With r²SCAN, we obtain for LiNaNb$_{2}$Se$_{4}$ (space group P-3m1, No. 164) a hull distance of 1 meV per atom, a cohesion energy of 4.42 eV atom⁻¹ and a density of 5.71 g cm⁻³.
With r2SCAN, from the Fermi surface, we obtain for PtZn4 (space group P213) a mean plasma energy ħω_p of 4.81 eV.
With r2SCAN+U, we obtain for FeO$_{6}$PdTe (space group P4$_{2}$nm, No. 102) a hull distance of 25 meV per atom, a density of 6.38 g cm⁻³ and a formation energy with SOC of -1.120 eV atom⁻¹.
Calculations on AsIrTe (space group P2$_{1}$/c, No. 14) with r2SCAN shifted to the HSE06 gap yield a calculated onset energy in excess of the band gap E$_{g}$ of 1.07 eV, a threshold energy for direct absorption of 10 per micrometer of 2.03 eV, a direct absorption coefficient at 589 nm of 15 per μm and an ideal solar conversion efficiency of a 0.5 micron thick PV cell without phonon-assisted absorption of 9.5 %.
Calculations on In$_{5}$Ir$_{2}$La$_{4}$ (space group P2/m, No. 10) with r²SCAN yield a lightness (L*) of 79, a redness (a*) of 1, a CIELAB yellow-blue coordinate b* of 4 and a chroma in the CIE L*a*b* colour space of 5.
With DD-RSH-CAM, we obtain for interstitial Cr in ZnTe (space group F-43m) a luminescence band width at 300 K for capture of an electron by the defect with charge +2 of 0.27 eV.
With TASK, we obtain for CuCNSe (space group P63mc) a calculated energy gap of 2.66 eV.
With r2SCAN+rVV10, we obtain for RhF4 (space group Cmmm) an electron DOS mass m$_{de}$ of 22 m_e, an effective density of states for electrons at T = 300 K of 2.6e+21 cm^-3, a spacing of the two lowest conduction bands in the spin channel of the CBM of 0.73 eV, a hole mass of 5.0 m_e, a valence band DOS mass of 4.5 m_e and a valence-band effective DOS at 300 K of 2.4e+20 cm^-3.
With r²SCAN, we obtain for Zr3Ge (space group P42/n) a C$_{11}$ of 194 GPa, a C$_{12}$ of 83.4 GPa, a C$_{13}$ of 69.7 GPa, a C$_{33}$ of 207 GPa, a C$_{44}$ of 49.9 GPa and a C$_{66}$ of 63.2 GPa.
With r2SCAN+rVV10, we obtain for PSe$_{2}$TeY$_{4}$ (space group P2/m, No. 10) a C$_{46}$ of 25.0 GPa.
Calculations on a film of WP$_{2}$ (111) on SrAg$_{5}$ (10-10) with r2SCAN+rVV10 yield an ideal work of separation of 1.90 J m⁻², a minimum atom–atom distance between film and substrate of 2.41 Å and a Φ(WP$_{2}$) − Φ(SrAg$_{5}$) of 1.52 eV.
Calculations on Cr$_{3}$CuTa$_{2}$ (space group P6$_{3}$/mmc, No. 194) with r²SCAN yield an interband contribution to ε$_{2}$ at 0.5 eV of 100, an interband contribution to ε$_{2}$ at 0.75 eV of 57, an interband contribution to ε$_{2}$ at 1 eV of 39, an interband contribution to ε$_{2}$ at 1.25 eV of 36, an interband contribution to ε$_{2}$ at 1.5 eV of 37 and an interband contribution to ε$_{2}$ at 2 eV of 34.
Calculations on La$_{3}$LuO$_{6}$ (space group Cm, No. 8) with PBEsol yield a static relative permittivity of 25.1.
With r2SCAN+rVV10, we obtain for In$_{2}$S$_{2}$Te (space group R3m, No. 160) a DOS within ~0.2 eV of E$_{F}$ of 0.229 states/eV per atom.
Calculations on Ba7Ga(BO3)6 (space group R-3) with r²SCAN yield a Fermi-level DOS projected onto Ba 5d orbitals (per eV per Ba atom) of 0.048, a Fermi-level DOS projected onto Ga 4s orbitals (per eV per Ga atom) of 0.006, a Fermi-level DOS projected onto Ga 4p orbitals (per eV per Ga atom) of 0.009, a Fermi-level DOS projected onto B 2p orbitals (per eV per B atom) of 0.004 and a Fermi-level DOS projected onto O 2p orbitals (per eV per O atom) of 0.65.
With PBEsol, we obtain for AsKP$_{2}$Zn$_{4}$ (space group P4/mmm, No. 123) (remark: doubtful: the gap is so narrow that the bands may be inverted) an electron effective mass m* of 0.21 m_e.
With r²SCAN, we obtain for Al$_{3}$SbTe$_{3}$ (space group R3m, No. 160) a density of 4.48 g cm⁻³, a signed distance to the hull of all other phases (positive above) of 45 meV per atom and a cohesion energy of 3.31 eV atom⁻¹.
Calculations on the (10-10) surface of Ba2TiMnSe6 (space group P-3m1) (18.0 Å film) with LDA (remark: not the ground state) yield a total magnetic moment per atom of 0.28 μB/atom.
Calculations on C$_{8}$H$_{7}$CuIN$_{3}$ (space group P-1, No. 2) with r2SCAN+rVV10 yield an unsigned quadrupole coupling constant (QCC) of I of 199 MHz and a frequency of the uppermost I NQR line of 58.9 MHz.
Calculations on MnFe4Al3 (space group P4/mmm) (+2% uniaxial strain along [001]) with HISS (remark: doubtful: it relaxed to a cell whose proportions differ from the given one's by over 8%) yield a DOS within ~0.2 eV of E$_{F}$ of 0.204 states/eV per atom, a spin polarization near the Fermi level of -6.72 %, a largest local magnetic moment (spin contribution) of 4.213 μB, an E$_{strained}$ − E$_{unstrained}$ of 29.98 meV per atom and an applied uniaxial stress (σ > 0 for tension) of 9.886 GPa.
With r²SCAN, we obtain for B on C's site next to P on C's site in C (space group Fd-3m) an energy of the lowest-lying structure found with net charge 0 and pair distance 2.52 Å, referenced to the closest pair of -0.27 eV, an energy of the lowest-lying structure found with net charge 0 and pair distance 2.95 Å, referenced to the closest pair of -0.04 eV and an energy of the lowest-lying structure found with net charge 0 and pair distance 3.56 Å, referenced to the closest pair of 0.13 eV.
Calculations on SrCu2 (space group I41/amd) with r²SCAN yield an optical reflectivity R at 450 nm of 53 %, an optical reflectivity R at 550 nm of 58 %, an optical reflectivity R at 633 nm of 56 % and an optical reflectivity R at 650 nm of 55 %.
With HSE06+SOC, we obtain for n-type carriers in rhombohedral cadmium titanate a largest ratio of power factor to scattering time at 300 K of 23 ×10¹⁰ W/(m K² s), a largest ratio of power factor to scattering time at 600 K of 39 ×10¹⁰ W/(m K² s) and a largest ratio of power factor to scattering time at 900 K of 47 ×10¹⁰ W/(m K² s).
With r²SCAN, we obtain for Zr6VBi2 (space group P-62m) an electronic density of states N(E$_{F}$) with SO coupling of 0.71 per eV per atom.
With r²SCAN, we obtain for Ag$_{6}$InMg$_{2}$ (space group P4$_{2}$/mnm, No. 136) an interband contribution to ε$_{2}$ at 0.5 eV of 99, an interband contribution to ε$_{2}$ at 0.75 eV of 46, an interband contribution to ε$_{2}$ at 1 eV of 25, an interband contribution to ε$_{2}$ at 1.25 eV of 13, an interband contribution to ε$_{2}$ at 1.5 eV of 8.5 and an interband contribution to ε$_{2}$ at 2 eV of 11.
Calculations on GaIr$_{2}$Ta (space group I4/mmm, No. 139) with HSE06 (remark: without LO-TO splitting) yield a top zone-centre optical mode of 212 cm-1.
With r²SCAN, we obtain for LaPt2B (space group P6222) a mean on-site interatomic force constant (IFC) for La of 115 N/m, a mean on-site interatomic force constant (IFC) for Pt of 127 N/m and a mean on-site interatomic force constant (IFC) for B of 165 N/m.
Calculations on GaSc$_{2}$Sn$_{3}$ (space group I4$_{1}$/amd, No. 141) with the bands' velocities (r2SCAN, with PBEsol's spin-orbit correction) yield a plasma energy ħω_p calculated with r2SCAN, including any SOC shift of 4.51 eV.
With r²SCAN, we obtain for CoHf$_{3}$Pd$_{2}$Zn$_{3}$ (space group P-62m, No. 189) a ρλ along the worst axis of 51.0 ×10⁻¹⁶ Ω m².
With r2SCAN+U+rVV10, we obtain for PbMnGe2Cl8 (space group P-1) an electron effective mass m* of 1.70 m_e.
With PBEsol+DMFT at 600 K with a fixed double counting, we obtain for FeNi$_{5}$ (space group C2/m, No. 12) a magnetic-ion character at the poorer band edge in DMFT, set to 0 if gapless or if a wide band determines the gap of 0.00 %.
With r²SCAN, we obtain for recoil-free γ-ray resonance absorption by iridium-193 in Ca$_{2}$CuGe$_{3}$Ir$_{4}$ (space group P-4m2, No. 115) a site-averaged isomer shift δ$_{IS}$ (rel. to Ir metal) of 0.19 mm/s.